[r2SCAN+rVV10] KAlHF3 (P4bm, no. 100): volume of the conventional unit cell = 151.3 Å³, number of atoms in the cell = 12, volume per atom = 12.61 Å³
[revTPSS] Ba2TiTaO6 (Fm-3m, no. 225): volume of the conventional unit cell = 534.1 Å³, number of atoms in the cell = 40
[r2SCAN] Ca5Sn3O (I4/mcm, no. 140): volume of the conventional unit cell (Z = 4) = 1012 Å³, volume per atom = 28.12 Å³
[LDA] InAlN2 (Pca21): volume of the conventional unit cell = 198.4 Å³, number of formula units Z = 4
[r2SCAN+rVV10] Fr2PuTe3 (C2/m, no. 12): volume of the conventional unit cell = 1089 Å³, number of atoms in the cell = 24
[r2SCANh] beta-KSiH3: volume of the conventional unit cell = 316.8 Å³, number of atoms in the cell = 20
[vdW-DF3-opt1] HSbS2 (C2/m): volume of the conventional unit cell (16 atoms) = 324.6 Å³
[r2SCAN] ZnBeO2 (P41212, no. 92): volume of the conventional unit cell (16 atoms) = 148.8 Å³, volume per atom = 9.300 Å³
[r2SCAN] ZrOsSi (P-62m): volume of the conventional unit cell = 143.3 Å³, number of atoms in the cell = 9
[r2SCAN] AuAl31O48 (R3): volume of the conventional unit cell (hexagonal axes, Z = 3) = 2074 Å³, volume per atom = 8.640 Å³
[PET-OMat-S (machine-learned potential)] AgAu3In (P-1, no. 2): volume of the conventional unit cell = 199.9 Å³, number of formula units Z = 2
[SevenNet-l3i5 (machine-learned potential)] Ba2SiS4 (P21/m, no. 11): volume of the conventional unit cell = 398.1 Å³, number of atoms in the cell = 14, volume per atom = 28.43 Å³
[r2SCAN] Ca3Si8H (R-3m, no. 166): volume of the conventional unit cell (hexagonal axes) = 1470 Å³, number of atoms in the cell = 72
[HSE06] Cs2SnCl3Br (I4mm): volume of the conventional unit cell (14 atoms) = 558.9 Å³, volume per atom = 39.92 Å³
[r2SCAN] VPtGa (P-62m, no. 189) (remark: doubtful): volume of the conventional unit cell (Z = 3) = 130.7 Å³, volume per atom = 14.52 Å³
[HSE06] Y2Co2In (Immm, no. 71) (remark: doubtful): volume of the conventional unit cell (Z = 2) = 213.3 Å³
[PET-MAD-S 1.6 (machine-learned potential)] TiTaW2Mo4 (P4/mmm): volume of the conventional unit cell (8 atoms) = 128.6 Å³
[AM05] Ni2CuAl4 (R-3m, no. 166): volume of the conventional unit cell (hexagonal axes) = 310.4 Å³, number of formula units Z = 3
[LDA] CdP2 (I4122, no. 98): volume of the conventional unit cell = 251.0 Å³, number of formula units Z = 4
[LDA] CBr3F (Pnma, no. 62): volume of the conventional unit cell (20 atoms) = 420.7 Å³, volume per atom = 21.03 Å³
[PBEsol] LiSr2NS (P4/mmm, no. 123): volume of the conventional unit cell (Z = 1) = 100.5 Å³, volume per atom = 20.11 Å³
[MACE-MPA-0 (machine-learned potential)] monoclinic Gd2O3: volume of the conventional unit cell = 442.8 Å³, number of formula units Z = 6, volume per atom = 14.76 Å³
[PET-MAD-S 1.6 (machine-learned potential)] arsenopyrite FeAsS: volume of the conventional unit cell = 170.8 Å³, number of atoms in the cell = 12
[SevenNet-l3i5 (machine-learned potential)] CsCl-type LiPd (Pm-3m): volume of the conventional unit cell = 27.06 Å³, number of formula units Z = 1, volume per atom = 13.53 Å³
[r2SCAN] LiHfIr2H6 (Fm-3m, no. 225): volume of the conventional unit cell (Z = 4) = 346.0 Å³
[SevenNet-0+D3(BJ) (machine-learned potential)] Li2PtBr6 (Fm-3m, no. 225): volume of the conventional unit cell (36 atoms) = 955.7 Å³
[LDA] IrCuO4 (Cmmm, no. 65) (remark: doubtful): volume of the conventional unit cell (Z = 2) = 119.2 Å³, volume per atom = 9.934 Å³
[r2SCAN+D4] CdZn4O5 (I-4): volume of the conventional unit cell = 249.0 Å³, number of formula units Z = 2
[MACE-MPA-0 (machine-learned potential)] In4Sb3N (P-43m): volume of the conventional unit cell (8 atoms) = 237.9 Å³, volume per atom = 29.73 Å³
[r2SCAN] CuMn4Ge3O12 (P1): volume of the conventional unit cell (Z = 1) = 203.2 Å³
[r2SCAN+rVV10] Bi2Se (P-3m1, no. 164): volume of the conventional unit cell = 285.5 Å³, number of formula units Z = 3
[r2SCAN+rVV10] AgHgSI (P212121): volume of the conventional unit cell = 461.3 Å³, number of atoms in the cell = 16